ZrZnGa2 (space group P4/mmm) was studied in HSE06, where its computed band gap equals 0.00 eV.

The (103) surface of Be3Si2O7 (space group P21) was studied in r2SCAN, where its surface ionization energy equals 7.69 eV.

Measurements on KNO3 (Pnma) find a size of the birefringence of 0.17 (orthorhombic nitre, at 589 nm) and a refractive index of 1.335 (at 589 nm, lower of two listed indices). KNO3 phase II was studied in r²SCANh, of the electrons alone, at long wavelengths, where its birefringence equals 0.156 and its refractive index equals 1.431.

Within PET-OMat-S (machine-learned potential), TaTiMoAl8Ni (space group P3m1) is found to have an elastic constant C44 of 59.85 GPa, a highest zone-centre vibration of the computed cell of 546.5 cm⁻¹, an energy of mixing from Ta2MoAl8Ni and Ti2MoAl8Ni in the P3m1 structure of -5.698 meV/atom, a Poisson's ratio (Hill average) of 0.259, a longitudinal speed of sound in a polycrystal of 6.435 km/s and a transverse speed of sound in a polycrystal of 3.669 km/s.

Na3PuS4 (space group P2/c) was studied in r2SCAN, where its magnetisation equals 0.19 T.

Cu2PbSnSeTe3 (space group Ama2) was studied in r2SCAN, where its mean electron effective mass equals 0.66 electron masses.

Pd2CuAg2 (space group C2/c) was studied in r2SCAN, where its resistivity times mean free path along worst axis equals 13.1 ×10⁻¹⁶ Ω m².

Ba2Ni2Zn7 (space group P-1) was studied in r2SCAN, where its resistivity times mean free path along worst axis equals 43.6 ×10⁻¹⁶ Ω m².

Within r2SCAN, Ag2CdGaF8 (space group P2/m) is found to have a quadrupole coupling size (Ga) of 9.49 MHz and a highest NQR line (Ga) of 4.85 MHz.

Rb6AgCl5 (space group C2/m) was studied in r²SCAN+rVV10, where its distance to the next valence band equals 2.52 eV.

a VTe4(110) slab (space group P4/mcc) (top layer Te, then Te and V) was studied in r²SCAN+rVV10, where its tensile surface stress averaged over directions equals 0.0 N/m.

Within r2SCAN, YNiPtGa (space group P63mc) is found to have a plasma frequency of 4.75 eV, a rms Fermi velocity of 5.05 ×10⁵ m/s, a resistivity times mean free path of 12.2 ×10⁻¹⁶ Ω m², a lowest plasma frequency of 4.13 eV, a highest plasma frequency of 5.04 eV and a resistivity times mean free path along best axis of 11.2 ×10⁻¹⁶ Ω m².